Computed values

- diamond-cubic Ge [Fd-3m], S–Sb complex (S_Ge–Sb_Ge): DFT-r2SCAN complex binding energy for (S_Ge-Sb_Ge)^{+1} from S_Ge^{0} + Sb_Ge^{+1} (isolated defects minus complex) 0.84 eV
- ZnTiO3 [R-3c]: r²SCAN shifted to the HSE06 gap direct absorption edge (α = 1 μm⁻¹) 4.07 eV, calculated E_onset − Eg 0.07 eV, direct absorption edge (α = 10 μm⁻¹) 4.23 eV, α_dir(589 nm) 0.00 per μm, ideal solar cell efficiency η (thickness L = 0.5 μm, direct absorption) 0.0 %
- Co3Rh4Be3 [P4/mmm], double counting: fixed, bands: pbesol, kelvin: 600: PBEsol+DMFT at 600 K with a fixed double counting, paramagnetic gap in the paramagnetic DMFT spectral function 0.0 eV, mass renormalisation factor within DMFT 2.97, DMFT Sommerfeld coefficient Cel/T per formula unit 138.6 mJ/(mol K²), maximum single-axis long-lived local moment of the paramagnetic phase from DMFT 1.18 Bohr magnetons, maximum root-mean-square z component of the instantaneous local moment in DMFT 1.78 Bohr magnetons
- CdC7H2O6·3H2O [P1]: DFT-r2SCAN (remark: signs depend on the cell's orientation) SHG coefficient d31 0.12 pm/V, SHG coefficient d16 -0.07 pm/V, SHG coefficient d14 -0.05 pm/V, SHG coefficient d12 -0.05 pm/V